First-principles data

CsTl2InCl6 (space group R-3) / r2SCAN+rVV10 / mean electron mass: 3.60 electron masses
GeP2S6 (space group R3) / r2SCAN+rVV10 / mean electron mass: 0.48 electron masses
ZnSb2O(PO4)2 (space group P212121) / r2SCAN meta-GGA / mean electron mass: 6.20 electron masses
Na4H4TeS3 (space group Cm) / BLYP+D3 / mean electron mass: 0.22 electron masses
Ac(HF)(BF4)2F (space group P21/m) / r2SCAN meta-GGA / mean electron mass: 0.62 electron masses
C6H15SSb (space group P31c) / r2SCAN+rVV10 / mean electron mass: 1.70 electron masses
BeSb2 (space group P21/c), at 5 GPa / DFT (PBEsol) (remark: doubtful) / mean electron mass: 0.21 electron masses
Rb2HSeI (space group P21/m) / DFT (PBEsol) / mean electron mass: 0.33 electron masses
Mg2InSbO6 (space group R3) / r2SCAN meta-GGA / mean electron mass: 0.34 electron masses
Sr6SeTe5 (space group C2/m) / r2SCAN+SOC (remark: doubtful) / mean electron mass: 0.36 electron masses
YZn2SbO6 (space group R3) / r2SCAN+D3(BJ) / mean electron mass: 0.33 electron masses
FeScIrO6 (space group P-31c) / r2SCAN+U / mean electron mass: 0.99 electron masses